{"compound": "Sc4Mg5", "space_group": "I4/mmm, tetragonal", "method": "r²SCAN", "volume [Å³ per atom]": 23.6}
{"compound": "V2Pd7Te2", "space_group": "Amm2", "method": "PBEsol", "volume [Å³ per atom]": 16.9}